Computed values

a-Zr₁₆.₆₇Si₁₆.₆₇O₆₆.₆₇ | r2SCAN+rVV10 (remark: a learned potential made the glass) | density 3.78 g/cm³
amorphous Si64Al36 oxynitride with 52% N | r2SCAN+rVV10 (remark: a learned potential made the glass) | density 2.92 g/cm³
Ni4BeSi (C2/m) | DFT (r2SCAN) | density 7.57 g/cm³ | energy above competing phases 70 meV/atom | cohesive energy 4.89 eV/atom | states at Fermi level 0.46 per eV per atom
Hf5N2 (C2/c) | DFT (r2SCAN) | density 13.26 g/cm³ | energy above competing phases 24 meV/atom | cohesive energy 7.07 eV/atom | states at Fermi level 0.56 per eV per atom